Simulation summary

r2SCAN gives the 193Ir Mössbauer spectrum of MnNi2Ir6 in P-1 a ⟨δ⟩ relative to Ir metal of 0.49 mm/s.
r2SCAN gives the 193Ir Mössbauer effect in RuIr6Ga in P4/mmm a ⟨δ⟩ relative to Ir metal of 0.07 mm/s.
r2SCAN gives the 193Ir Mössbauer effect in Sc2ZrIr3 in P4/mmm a ⟨δ⟩ relative to Ir metal of 1.26 mm/s.